Computed values

Neutral Li at an interstitial site in portlandite CaH2O2 (70 atoms per supercell, pure elements as reference) was studied in SCAN (remark: doubtful: it includes the strain energy of another functional's geometry), where its formation energy equals 0.99 eV.
A neutral Ca vacancy (site 1 of 3) in SrCa5Ag6 (P2/m) (24-atom cell, from the pure elements) was studied in optB88-vdW (remark: doubtful: it includes the strain energy of another functional's geometry), where its formation energy equals 0.98 eV.
A neutral missing O atom in LiH2C5O4 (No. 2) (Wyckoff 2i, x = 0.3, y = 0.58, z = 0.34, oxygen-rich growth) was studied in r²SCAN, where its formation energy equals 2.95 eV.
Within MACE-MPA-0 (machine-learned potential), a neutral Ti vacancy in TiV2NiSi2 (R-3m) (24-atom cell, from the pure elements) is found to have a formation energy of 3.18 eV.
A neutral missing In atom in ZrPtIn (No. 216) (24 atoms per supercell, pure elements as reference) was studied in PBEsol, where its formation energy equals 2.65 eV.
Within PET-OMat-S (machine-learned potential), a neutral missing Nb atom in ZrTiNbN3 (No. 107) (30 atoms per supercell, pure elements as reference) is found to have a formation energy of 0.57 eV.
A neutral missing Ca atom in CaIrNi (No. 12) (36 atoms per supercell, pure elements as reference) was studied in PET-MAD-S 1.6 (machine-learned potential), where its formation energy equals 2.80 eV.
Within r²SCAN, a neutral Ca vacancy in Ca2RuO4 (Pbca) (Ca-rich) is found to have a formation energy of 6.12 eV.
Neutral H at an interstitial site in Zr6ZnSb2 (No. 157) (27 atoms per supercell, pure elements as reference) was studied in r²SCAN, where its formation energy equals -0.76 eV.
Within r²SCAN, a neutral missing Se atom (5-fold site) in SrLaAgSe3 (No. 63) (36 atoms per supercell, pure elements as reference) is found to have a formation energy of 3.45 eV.
A neutral missing Ti atom in TiWB2 (No. 38) (28 atoms per supercell, pure elements as reference) was studied in r²SCAN, where its formation energy equals 5.24 eV.
Within HSE06, a neutral missing F atom (site 3 of 3) in InCrGaF6 (No. 5) (27 atoms per supercell, pure elements as reference) is found to have a formation energy of 4.88 eV.
Within r²SCAN, a neutral Cu vacancy in Sc2Cu2In (P4/mbm) (Cu-rich) is found to have a formation energy of 0.87 eV.
Within HSE06, neutral antisite Mo on the Zr sublattice (site 1 of 2) in Zr2TaMoC4 (No. 1) (32 atoms per supercell, pure elements as reference) (remark: doubtful: it includes the strain energy of another functional's geometry) is found to have a formation energy of 2.25 eV.
A neutral missing Pt atom in YPt2B (No. 180) (Pt-rich regime) was studied in r²SCAN, where its formation energy equals 2.80 eV.
Neutral antisite Ni on the Ti sublattice in TiNiSi4 (No. 12) (36 atoms per supercell, pure elements as reference) was studied in rev-vdW-DF2 (remark: doubtful: it includes the strain energy of another functional's geometry), where its formation energy equals 1.82 eV.
Within SevenNet-0 (machine-learned potential), neutral antisite Pd on the Ge sublattice (4-fold site) in La2Pd4InGe3 (No. 115) (30 atoms per supercell, pure elements as reference) is found to have a formation energy of -0.06 eV.
Within LDA, neutral antisite Zn on the Al sublattice in Zn2CrAl3O8 (No. 166) (28 atoms per supercell, pure elements as reference) (remark: doubtful: it includes the strain energy of another functional's geometry) is found to have a formation energy of 4.86 eV.
A neutral missing Ga atom in SrGaP (No. 62) (Ga-rich regime) was studied in r²SCAN, where its formation energy equals -0.63 eV.
A neutral missing P atom (site 3 of 6) in Al7P6As (No. 160) (56 atoms per supercell, pure elements as reference) was studied in PBEsol, where its formation energy equals 3.92 eV.
A neutral Y vacancy in β-Y2Si2O7 (C2/m) (Y-rich) was studied in r²SCAN, where its formation energy equals 15.77 eV.
A neutral Ga vacancy (site 5 of 6) in Ga2PSb (P1) (24-atom cell, from the pure elements) was studied in LDA (remark: doubtful: it includes the strain energy of another functional's geometry), where its formation energy equals 2.64 eV.
A neutral missing Ag atom in BaAg2Sn2 (No. 139) (Ag-rich regime) was studied in r²SCAN, where its formation energy equals 0.79 eV.
Within SCAN, neutral antisite Nb on the Be sublattice (12-fold site) in Be12Nb (No. 139) (52-atom simulation cell, Nb-rich chemical potentials) (remark: doubtful: it includes the strain energy of another functional's geometry) is found to have a formation energy of 3.59 eV.